{"compound": "V2Ta", "space_group": "P-3m1", "method": "PBEsol+DMFT", "γ [mJ/(mol K²)]": 14.961}
{"compound": "CaFe2Si2", "space_group": "I4/mmm", "method": "PBEsol+DMFT", "γ [mJ/(mol K²)]": 45.310}
{"compound": "Cu₂SiP₂", "space_group": "I-42d, no. 122", "method": "r2SCAN meta-GGA", "energy above the convex hull [meV/atom]": 64, "cohesion energy [eV atom⁻¹]": 3.99, "DOS at the Fermi level [per eV per atom]": 0.03, "unrenormalised electronic heat capacity coefficient [mJ/(mol K²)]": 0.35, "D_calc [g/cc]": 4.61}
{"compound": "IrZn₂Si", "space_group": "P6₃/mmc, no. 194", "method": "r2SCAN meta-GGA", "energy above the convex hull [meV/atom]": 0.0, "cohesion energy [eV atom⁻¹]": 4.13, "DOS at the Fermi level [per eV per atom]": 0.16, "unrenormalised electronic heat capacity coefficient [mJ/(mol K²)]": 1.52, "D_calc [g/cc]": 9.93, "formation energy per atom including spin-orbit coupling [eV atom⁻¹]": -0.432}
{"compound": "amorphous Sn₀.₅₆Si₀.₂Mg₀.₁₉Ga₀.₀₅O₁.₇₈", "method": "r2SCAN+rVV10", "remark": "a learned potential made the glass", "phonon contribution to the entropy at 300 K [k_B per atom]": 2.16, "vibrational zero-point energy [meV/atom]": 76.8}
{"compound": "ThMn12-type titanium beryllide (TiBe12)", "method": "r2SCAN meta-GGA", "vibrational entropy S_vib at T = 50 K [J/(mol K)]": 1, "vibrational entropy S_vib at T = 100 K [J/(mol K)]": 10, "vibrational entropy S_vib at T = 200 K [J/(mol K)]": 62, "vibrational entropy S_vib at T = 298 K [J/(mol K)]": 130, "vibrational entropy S_vib at T = 600 K [J/(mol K)]": 306, "vibrational entropy S_vib at T = 1000 K [J/(mol K)]": 459}
{"compound": "BaCoIn₆", "space_group": "P4/mmm, no. 123", "method": "r2SCAN meta-GGA", "energy above the convex hull [meV/atom]": 63, "cohesion energy [eV atom⁻¹]": 2.91, "DOS at the Fermi level [per eV per atom]": 0.27, "unrenormalised electronic heat capacity coefficient [mJ/(mol K²)]": 5.12, "D_calc [g/cc]": 6.99}
{"compound": "MnV₃Cr₃Ru", "space_group": "Pmmm, no. 47", "method": "PBEsol+DMFT", "γ [mJ/(mol K²)]": 16.896}
{"compound": "Cs₂NpV₃F₁₂", "space_group": "C2/m, no. 12", "method": "r2SCAN+U", "energy above the convex hull [meV/atom]": 47, "DOS at the Fermi level [per eV per atom]": 0.41, "unrenormalised electronic heat capacity coefficient [mJ/(mol K²)]": 17.3, "D_calc [g/cc]": 4.85, "density of states at the Fermi energy including spin-orbit interaction [per eV per atom]": 0.41}
{"compound": "Ta₅Ga₃", "space_group": "I4/mcm, no. 140", "method": "r2SCAN, harmonic, at constant volume", "r2SCAN harmonic phonon heat capacity at 298 K [J/(mol K)]": 188.0}
{"compound": "NiCo6Ge", "space_group": "P-6m2", "method": "PBEsol+DMFT", "γ [mJ/(mol K²)]": 87.92}
{"compound": "MoNi2Al", "space_group": "P4/mmm", "method": "PBEsol+DMFT", "γ [mJ/(mol K²)]": 10.388}
{"compound": "Y₂Ru₃Ge₅", "space_group": "Ibam, no. 72", "method": "r2SCAN meta-GGA", "energy above the convex hull [meV/atom]": 0.0, "cohesion energy [eV atom⁻¹]": 5.33, "DOS at the Fermi level [per eV per atom]": 0.15, "unrenormalised electronic heat capacity coefficient [mJ/(mol K²)]": 3.4, "D_calc [g/cc]": 8.00}
{"compound": "VAl", "space_group": "Cm, no. 8", "method": "PBEsol+DMFT", "γ [mJ/(mol K²)]": 4.682}
{"compound": "double perovskite Ba₂CoWO₆", "method": "r2SCAN+U", "heat capacity Cv at 50 K [J/(mol K)]": 42, "heat capacity Cv at 100 K [J/(mol K)]": 101, "heat capacity Cv at 200 K [J/(mol K)]": 170, "heat capacity Cv at 298 K [J/(mol K)]": 203, "heat capacity Cv at 600 K [J/(mol K)]": 235, "heat capacity Cv at 1000 K [J/(mol K)]": 244}
{"compound": "Li₄Zn₃S₅", "space_group": "P-4m2, no. 115", "method": "a learned potential, harmonic, on a structure that the potential relaxed and DFT didn't", "upper-to-lower edge frequency ratio of the lowest phonon band gap (machine-learning potential, 1 if no gap)": 1, "zero-point energy from a machine-learned potential [meV/atom]": 49.5, "vibrational entropy at 298 K by a learned potential [J/(mol K)]": 288}
{"compound": "Hf₂Ti₄Al₃N₃", "space_group": "C2/c, no. 15", "method": "r2SCAN meta-GGA", "energy above the convex hull [meV/atom]": 2, "cohesion energy [eV atom⁻¹]": 5.98, "DOS at the Fermi level [per eV per atom]": 0.43, "unrenormalised electronic heat capacity coefficient [mJ/(mol K²)]": 12.1, "D_calc [g/cc]": 6.76, "formation energy per atom including spin-orbit coupling [eV atom⁻¹]": -1.258}
{"compound": "Y₂PdSn₄", "space_group": "Amm2, no. 38", "method": "r2SCAN meta-GGA", "energy above the convex hull [meV/atom]": 54, "cohesion energy [eV atom⁻¹]": 4.27, "DOS at the Fermi level [per eV per atom]": 0.30, "unrenormalised electronic heat capacity coefficient [mJ/(mol K²)]": 5.04, "D_calc [g/cc]": 7.20, "formation energy per atom including spin-orbit coupling [eV atom⁻¹]": -0.648}
{"compound": "(100) MgNiSi surface", "space_group": "P4/nmm, no. 129", "system": "3.8 Å thick film", "method": "PBEsol+DMFT", "γ [mJ/(mol K²)]": 5.178}
{"compound": "Be₅Sc", "space_group": "P6/mmm, no. 191", "method": "DFT (PBEsol)", "S(298.15 K) [J/(mol K)]": 75.90}
{"compound": "Ca₂RuIrGe₂", "space_group": "Ibam, no. 72", "method": "r2SCAN meta-GGA", "energy above the convex hull [meV/atom]": 9, "cohesion energy [eV atom⁻¹]": 4.90, "DOS at the Fermi level [per eV per atom]": 0.54, "unrenormalised electronic heat capacity coefficient [mJ/(mol K²)]": 7.68, "D_calc [g/cc]": 7.03, "formation energy per atom including spin-orbit coupling [eV atom⁻¹]": -0.666}
{"compound": "MnAu₁₂Zn₃", "space_group": "P-6m2, no. 187", "method": "r2SCAN meta-GGA", "energy above the convex hull [meV/atom]": 29, "cohesion energy [eV atom⁻¹]": 3.19, "DOS at the Fermi level [per eV per atom]": 0.28, "unrenormalised electronic heat capacity coefficient [mJ/(mol K²)]": 10.4, "D_calc [g/cc]": 16.22, "formation energy per atom including spin-orbit coupling [eV atom⁻¹]": -0.152}
{"compound": "HfMn₂Pt₅", "space_group": "I4/mmm, no. 139", "method": "r2SCAN meta-GGA", "energy above the convex hull [meV/atom]": 36, "cohesion energy [eV atom⁻¹]": 6.07, "DOS at the Fermi level [per eV per atom]": 0.30, "unrenormalised electronic heat capacity coefficient [mJ/(mol K²)]": 5.60, "D_calc [g/cc]": 17.02, "formation energy per atom including spin-orbit coupling [eV atom⁻¹]": -0.894}
{"compound": "Sn₃GeTe₄", "space_group": "R3m, no. 160", "method": "r2SCAN+rVV10, quasi-harmonic to first order, at constant pressure, with the electrons' part, if any", "constant-pressure heat capacity Cp at 300 K computed with the r2SCAN functional [J/(mol K)]": 199.2}